Simulation summary

Formula  Symmetry  Method  Result
cubic spinel cobalt ferrite  -  r2SCAN+U  cell volume (Z = 8) 604.2 Å³
LiMnMo2ReO11  P3  r2SCAN+U  unit cell volume 335.5 Å³; number of atoms in the cell 16
Al6B  P-3m1  r²SCAN  cell volume 612.4 Å³; number of atoms in the cell 42
Gd2CN2O2  P-3m1  SevenNet-l3i5 (machine-learned potential)  unit cell volume 103.8 Å³; number of atoms in the cell 7
hafnium titanate (HfTiO4)  I-4m2  GGA-PBE  unit-cell volume (12 atoms) 153.5 Å³
Rb2UHfSe6  Fm-3m  r2SCAN+rVV10  unit cell volume 1205 Å³; number of atoms in the cell 40
thallium monoselenide (TlSe)  Pm-3m  GGA-PBE  cell volume V 52.96 Å³; number of formula units Z 1; volume per atom 26.48 Å³
HgAl2CrCl8  P-4  r2SCAN+U  cell volume 352.3 Å³; number of atoms in the cell 12; volume per atom 29.36 Å³
CdHg3MgTe5  R3m  LDA  conventional cell volume (hexagonal axes) 1003 Å³; number of formula units Z 3; volume per atom 33.44 Å³
ScFe6Ge6  P6/mmm  r²SCAN  unit-cell volume (13 atoms) 179.9 Å³
lead titanium oxide (PbTiO3)  I4/mcm  GGA-PBE  unit-cell volume (20 atoms) 249.5 Å³
Cd3ZnS3Se  P3m1  BLYP  cell volume V 215.7 Å³; number of formula units Z 1
HfPtSe4  P21/m  rev-vdW-DF2  conventional cell volume 283.9 Å³; number of formula units Z 2
Cs2OsO2Cl4  C2/m  GGA-PBE  volume of the unit cell 559.4 Å³; number of formula units Z 2
CaRh3Ga2  P6/mmm  r²SCAN  conventional cell volume 102.6 Å³; number of formula units Z 1; volume per atom 17.10 Å³
Cd2ZnSe3  Cm  PET-OMAD-S (machine-learned potential)  unit cell volume (12 atoms) 314.1 Å³
TaTi4W5  P4/mmm  optPBE-vdW  unit cell volume (Z = 1) 163.4 Å³
Y6PbGe3Si4  P1  GGA-PBEsol  cell volume (14 atoms) 299.0 Å³; volume per atom 21.36 Å³
Ta5VPd4  Cmmm  r²SCAN  volume of the unit cell (Z = 2) 325.0 Å³; volume per atom 16.25 Å³
niobium trisulfide-I  P-1  rev-vdW-DF2  unit cell volume (Z = 4) 304.1 Å³
MoPt2  I4/mmm  GAM  conventional cell volume 94.36 Å³; number of formula units Z 2
LaBiS3  Pnma  HSE06+D3  conventional cell volume 470.8 Å³; number of formula units Z 4; volume per atom 23.54 Å³
Zr3Pt4Ge4  Immm  GGA-PBEsol  volume of the unit cell (Z = 2) 371.1 Å³; volume per atom 16.87 Å³
CaEu3PdN2  R3m  r²SCAN  unit cell volume (hexagonal axes) 463.1 Å³; number of formula units Z 3
beta-molybdenum disilicide  -  GGA-PBE  unit cell volume 122.1 Å³; number of formula units Z 3
W2Mo  I4/mmm  MACE-MPA-0 (machine-learned potential)  unit-cell volume 95.38 Å³; number of atoms in the cell 6
Al4NP2As  R3m  r²SCAN  volume of the unit cell (hexagonal axes, Z = 3) 440.9 Å³
Pt2Co3Rh5Ni6  Fmm2  GGA-PBEsol  cell volume 777.7 Å³; number of formula units Z 4
TiCuAl2  R3m  OFR2  unit cell volume (hexagonal axes, 12 atoms) 176.1 Å³; volume per atom 14.68 Å³
SrAg4  I4/mmm  GGA-PBEsol  volume of the unit cell (10 atoms) 223.1 Å³
Ag2CuSn  Fm-3m  GGA-PBE  unit cell volume (Z = 4) 295.9 Å³
InGaAs2  R3m  PET-OMat-S (machine-learned potential)  unit-cell volume (hexagonal axes) 642.1 Å³; number of formula units Z 6